First-principles data

1. Sc$_4$C$_3$ in No. 220: r2SCAN meta-GGA hole polaron coupling constant α 0.29, Fröhlich α for electrons 0.38
2. ordered BaZr$_{0.75}$Ti$_{0.25}$O$_3$ in No. 107: r2SCAN meta-GGA hole polaron coupling constant α 4.4, Fröhlich α for electrons 2.9
3. ZnSr$_2$SbN in No. 11: r2SCAN meta-GGA hole polaron coupling constant α 0.80, Fröhlich α for electrons 1.1
4. ordered Hf$_{0.25}$Zr$_{0.75}$O$_2$ in No. 121: r2SCAN meta-GGA hole polaron coupling constant α 3.9, Fröhlich α for electrons 2.6